When PbPo (space group #225) is calculated with r²SCAN + SOC (remark: The undoped crystal's own electrons and holes change the coefficient by 10 μV/K or more up to 10¹⁹ per cm³ at 300 K, up to 10²⁰ at 600 K and up to 10²⁰ at 900 K, and the second set's often at heavier doping and lower temperature too. Those values hang on the overlap, and on giving electrons and holes the same relaxation time. r2SCAN can close a real gap. HSE06 gives these bands no gap), the undoped Seebeck coefficient at room temperature in the density-of-states scattering model is 13 uV/K, the undoped Seebeck coefficient at 600 K in the density-of-states scattering model is -7 uV/K and the undoped Seebeck coefficient at 900 K in the density-of-states scattering model is -15 uV/K.
When Ca2ZnP2 (space group #36) is calculated with r²SCAN + SOC, the undoped Seebeck coefficient at 600 K in the density-of-states scattering model is -561 uV/K and the undoped Seebeck coefficient at 900 K in the density-of-states scattering model is -464 uV/K.
When Ta3Ga2 (space group #127) is calculated with r²SCAN + SOC (remark: The undoped crystal's own electrons and holes change the coefficient by 10 μV/K or more up to 10²¹ per cm³ at 300 K, up to 10²¹ at 600 K and up to 10²¹ at 900 K, and the second set's often at heavier doping and lower temperature too. Those values hang on the overlap, and on giving electrons and holes the same relaxation time. HSE06 gives these bands no gap), the undoped Seebeck coefficient at room temperature in the density-of-states scattering model is 5 uV/K, the undoped Seebeck coefficient at 600 K in the density-of-states scattering model is 7 uV/K and the undoped Seebeck coefficient at 900 K in the density-of-states scattering model is 7 uV/K.
When BaSr3Sb2O (space group #107) is calculated with HSE06 + SOC, the undoped Seebeck coefficient at 600 K in the density-of-states scattering model is -603 uV/K and the undoped Seebeck coefficient at 900 K in the density-of-states scattering model is -439 uV/K.
We ran r²SCAN + SOC on RhAs2 (space group P21/c) (remark: The undoped crystal's own electrons and holes change the coefficient by 10 μV/K or more up to 10¹⁹ per cm³ at 600 K and up to 10²⁰ at 900 K, and the second set's often at heavier doping and lower temperature too. Those values hang on the gap, and on giving electrons and holes the same relaxation time. r2SCAN usually makes a gap too narrow. HSE06 gives these bands a gap of 0.68 eV) and found that its undoped Seebeck coefficient at room temperature in the density-of-states scattering model is -106 uV/K, its undoped Seebeck coefficient at 600 K in the density-of-states scattering model is 89 uV/K and its undoped Seebeck coefficient at 900 K in the density-of-states scattering model is 118 uV/K.
When HfTiS6 (space group #6) is calculated with HSE06 + SOC, the undoped Seebeck coefficient at 900 K in the density-of-states scattering model is -153 uV/K.
We ran r²SCAN + SOC on MgGa2SiAs4 (space group #121) and found that its undoped Seebeck coefficient at 600 K in the density-of-states scattering model is -892 uV/K and its undoped Seebeck coefficient at 900 K in the density-of-states scattering model is -620 uV/K.
When Ba2GaGeN (space group #11) is calculated with r²SCAN + SOC (remark: The undoped crystal's own electrons and holes change the coefficient by 10 μV/K or more up to 10¹⁹ per cm³ at 300 K, up to 10²⁰ at 600 K and up to 10²⁰ at 900 K, and the second set's often at heavier doping and lower temperature too. Those values hang on the gap, and on giving electrons and holes the same relaxation time. r2SCAN usually makes a gap too narrow. HSE06 gives these bands a gap of 0.37 eV), the undoped Seebeck coefficient at room temperature in the density-of-states scattering model is 99 uV/K, the undoped Seebeck coefficient at 600 K in the density-of-states scattering model is 90 uV/K and the undoped Seebeck coefficient at 900 K in the density-of-states scattering model is 75 uV/K.